First-principles data

Within r²SCAN with HSE06 band edges, a Cu monovacancy (VCu) in delafossite CuScO₂ (space group No. 166) is found to have a (0/-) thermodynamic transition level above the valence band edge of 0.04 eV and a (0/-) thermodynamic transition level below the conduction band edge of 3.56 eV.

Hf₂NbPd (space group No. 123) was studied in r2SCAN, where its plasma frequency ω_p equals 5.27 eV, its rms Fermi velocity ⟨v_F²⟩^(1/2) equals 4.98 ×10⁵ m/s, its ρ·λ equals 9.23 ×10⁻¹⁶ Ω m², its minimum plasma frequency equals 3.96 eV, its maximum plasma energy ħω_p equals 5.81 eV and its ρ_0λ along the best axis equals 7.69 ×10⁻¹⁶ Ω m².

BaSrZrNbO6 (space group R-3) was studied in r2SCAN, where its K_0 equals 120 GPa.

olivine-type CoPO₄ was studied in r²SCAN+U, where its EFG tensor eigenvalue V_zz for Co equals 11.6 ×10²¹ V/m², its Co quadrupolar asymmetry parameter η_Q equals 0.17, its abs(C_Q) for Co equals 118 MHz, its frequency of the uppermost Co NQR line equals 25.2 MHz, its EFG tensor eigenvalue V_zz for P equals -0.90 ×10²¹ V/m² and its P quadrupolar asymmetry parameter η_Q equals 0.36.

Within LAK, monoclinic CuO is found to have a formation energy from the elements of -0.93 eV/atom. Experiment gives it a formation enthalpy of -0.8152 eV/atom (monoclinic).

Cs₄TlSbCl₁₂ (space group No. 141) was studied in r²SCAN+rVV10, where its Cs 5p orbital occupancy per atom equals 6.0, its cesium 5p band centre (filled states only, valence band top at zero) equals -6.14 eV, its Tl 6s orbital occupancy per atom equals 1.0, its thallium 6s band centre (filled states only, valence band top at zero) equals -5.35 eV, its Tl 6p orbital occupancy per atom equals 1.4 and its Sb 5s orbital occupancy per atom equals 1.3.

Within r²SCAN with HSE06 band edges, a Te-on-Mg antisite defect (TeMg) in Sr₂MgTeO₆ (space group No. 12) (remark: further charges may be stable) is found to have a zero-phonon line (ZPL) for electron capture at q = +4 of 2.42 eV, a relaxation energy E_rel (electron capture, initial charge +4) of 0.75 eV, an average phonon energy ⟨ħω⟩ for electron trapping at a defect of charge +4 of 72 meV, a lower-bound Huang-Rhys factor for capture of an electron by the defect with charge +4 of 10.4, a classical barrier for electron capture by multiphonon emission at a center of charge +4 of 0.93 eV and a peak emission energy E_em for electron capture at charge +4 (if radiative) of 1.67 eV.

Within r²SCAN+rVV10, MgMnGa4Se8 (space group P-4) is found to have a Mn 3d orbital occupancy per atom of 5.3, a manganese 3d band centre (filled states only, valence band top at zero) of -2.51 eV, a Ga 4s orbital occupancy per atom of 1.0, a gallium 4s band centre (filled states only, valence band top at zero) of -7.07 eV, a Ga 4p orbital occupancy per atom of 1.7 and a Se 4p orbital occupancy per atom of 4.6.

A complex of Ti on the Hf site and interstitial F (Ti_Hf–Fᵢ) in baddeleyite-type HfO₂ was studied in r2SCAN (remark: the host may rearrange around Ti_Hf–F_i(0); Ti_Hf–F_i can rearrange into a lower defect; the host may rearrange around F_i(0); F_i can rearrange into a lower defect), where its complex binding energy ((Ti_Hf-Fᵢ)⁰ formed from Ti_Hf⁰ + Fᵢ⁰, positive = bound) equals 0.23 eV.

Within PBEsol, RuAgF₆ (space group No. 163) (at p = 5 GPa) is found to have a m_h* (harmonic average over directions) of 3.898 m_e and a maximum site-projected spin moment of 1.595 Bohr magnetons.

Within r2SCAN, LaYIn₂ (space group No. 225) is found to have an In 5s orbital occupancy per atom of 1.2, a centre of gravity of the occupied In 5s states with respect to the Fermi energy of -5.58 eV, an In 5p orbital occupancy per atom of 2.1 and a centre of gravity of the occupied In 5p states with respect to the Fermi energy of -1.80 eV.

Within r²SCAN+rVV10, Rb₂Li₂PuTe₄ (space group No. 12) is found to have an energy above the ground-state hull of 12 meV/atom, an atomization energy per atom of 3.33 eV/atom, a density ρ of 5.22 g/cm³ and a DFT+SOC formation energy of -1.256 eV/atom.

SrScIn (space group No. 129) was studied in PBEsol, where its lowest zone-center optical phonon frequency (negative if imaginary) equals 83.09 cm^-1.

Within r²SCAN+U, Ca₂CoTaO₆ (space group No. 11) is found to have a rigidity modulus of 90.1 GPa, a Young's modulus of 230 GPa, a negative ratio of transverse to axial strain of 0.28, a density ρ of 5.95 g/cm³, an inverse volume compressibility of 171 GPa and a universal elastic anisotropy index of 0.10.

The (11-20) surface of Mg2PdCu3 (space group R-3m) was studied in r2SCAN, where its surface formation energy equals 1.42 J/m2.

Within r²SCAN + spin-orbit coupling, holes in Ba₂B₁₀O₁₇ (space group No. 2) (remark: The holes are so heavy that they may hop rather than move in bands, which the calculation assumes) is found to have a Seebeck coefficient S at T = 600 K and doping concentration 1e+18 cm⁻³ of 753 μV K⁻¹, a Seebeck coefficient S at T = 600 K and doping concentration 1e+19 cm⁻³ of 554 μV K⁻¹, a Seebeck coefficient S at T = 600 K and doping concentration 1e+20 cm⁻³ of 356 μV K⁻¹ and a Seebeck coefficient S at T = 600 K and doping concentration 1e+21 cm⁻³ of 160 μV K⁻¹.

Within r2SCAN, Ge(111) contacted by Zr₃Si₂ is found to have an interfacial energy of 0.142 J/m2.

Within r2SCAN, Ag on the Cu site (AgCu) (site 3 of 5) in Pt₇Cu₅ (space group No. 99) (20% Ag doping) is found to have a unit-cell edge length a of 2.765 Å, a cell length c of 22.27 Å, an average distance from the dopant site to its 12 nearest neighbors of 2.843 Å and a volume change per atom of 3.209 %.

Within r2SCAN, CeIrAlH2 (space group P63/mmc) is found to have an electronic DOS at the Fermi energy of 0.42 per eV per atom.

Within r2SCAN, Zn₃SSeTe (space group No. 44) (+1.5% [010] uniaxial strain) is found to have a distance from selenium to the furthest atom in its first coordination sphere of 2.473 Å and a strain averaged over the two transverse directions of -0.435 %.

an YAlSi(10-10) slab (space group No. 189) (slab thickness = 6.0 Å) was studied in r2SCAN, where its mean nearest-neighbour distance equals 2.686 Å, its separation of the film's two opposite outermost atomic planes equals 4.886 Å and its shortest interatomic contact equals 2.534 Å.

Within r²SCAN+rVV10 shifted to the HSE06 gap, Na₃YbBr₆ (space group No. 5) is found to have a long-wavelength limit of the optical refractive index n_∞ of 1.74, an optical permittivity ε_opt of 3.03, a real part of the complex refractive index at 589 nm of 1.83, a birefringence in the long-wavelength limit of 0.028, a Δn at 589 nm of 0.056 and an energy at which direct absorption first reaches 1 per micrometre of 2.67 eV.

Within HSE06, Y₂Ni₂Ga (space group No. 71) (-1.5% (001) biaxial strain) (remark: without LO-TO splitting) is found to have a highest-frequency Γ mode without LO–TO splitting of 220 cm^-1.

Within r2SCAN, Ag₃HfF₇ (space group No. 8) (remark: doubtful) is found to have a m_h* (harmonic average over directions) of 6.343 m_e.

ScFeAl (space group No. 74) was studied in PBEsol, where its density ρ equals 4.62 g/cm³ and its D(E_F) equals 0.86 per eV per atom.

Interstitial O in ZrSiO4 (space group I41/amd) was studied in r²SCAN with HSE06 band edges (remark: further charges may be stable), where its zero-phonon line (ZPL) for electron capture at q = 0 equals 3.36 eV and its classical barrier for electron capture by multiphonon emission at a center of charge 0 equals 0.01 eV.

Within r²SCAN+rVV10, AlB2-type TiB2 (space group P6/mmm) is found to have a density of states N(E) averaged over approximately E_F ± 0.4 eV of 0.136 states/eV per atom.

Within r²SCAN+rVV10 with HSE06 band edges, ZnSnP₂(110) [I-42d] on InGaP₂(112) [P-4m2] [zincblende (110)], coincidence cell 3 (remark: not checked against measurements) is found to have a valence band offset ΔE_v (positive if lower in InGaP₂) of 0.03 eV and a conduction band offset ΔE_c (positive if lower in InGaP₂) of -0.03 eV.

Within r2SCAN, TaV2C2 (space group R-3m) is found to have an elastic tensor component C11 of 498 GPa, an elastic tensor component C12 of 114 GPa, an elastic tensor component C13 of 150 GPa, an elastic tensor component C33 of 448 GPa, an elastic tensor component C44 of 94.3 GPa and an elastic tensor component C14 of -21.6 GPa.

Ti₂NiAl₂ (space group No. 160) was studied in SevenNet-0 (machine-learned potential), where its mean atomic volume equals 15.3 Å^3/atom.

RaSr₃Sn₂ (space group No. 26) was studied in r2SCAN, where its nearest-neighbour bond length d(Sr–Sn) equals 3.32 Å and its nearest-neighbour bond length d(Ra–Sn) equals 3.65 Å.

Within r2SCAN, La₅Au₄Zn (space group No. 123) is found to have a bandgap calculated with spin–orbit coupling (SOC) of 0.00 eV.